Within DFT-HSE06, KFr2Br3 in P-3m1 is found to have a calculated band gap of 5.0 eV.
Ca3Hf2O7 in Cmc21 was studied in DFT-HSE06, where its calculated band gap equals 6.2 eV.
Within DFT-PBEsol, Sc3SnO in Pm-3m is found to have a calculated band gap of 0.0 eV.
Within DFT (LDA), IrIn4 in Fmmm is found to have a calculated band gap of 0.0 eV.
Ba2SrHf2O7 in I4/mmm was studied in DFT-PBEsol, where its calculated band gap equals 3.6 eV.
Ca4P2Se in Fd-3m was studied in DFT-HSE06, where its calculated band gap equals 2.0 eV.
Within DFT-r2SCAN, Be2RbF5 in C2 (shear strain of +6.75% between the [001] and [010] directions) is found to have a calculated band gap of 8.2 eV.
Within DFT-HSE06, WNiS4 in P2/c (remark: doubtful: a missing or small moment may come from starting with too little spin, or none) is found to have a calculated band gap of 0.0 eV.
Within DFT-HSE06, cabriite (SnCuPd2) (external pressure of 4 GPa) is found to have a calculated band gap of 0.0 eV.
Within DFT-HSE06, PbNd3Sn3TaO14 in C2/c (remark: 4f levels left out) is found to have a calculated band gap of 3.5 eV.
Ba2Zr6O13 in C2/m was studied in DFT-HSE06, where its calculated band gap equals 0.0 eV.
Within optPBE-vdW, TaAgCs2Se4 in Fddd (+2% uniaxial deformation along [010]) is found to have a calculated band gap of 2.1 eV.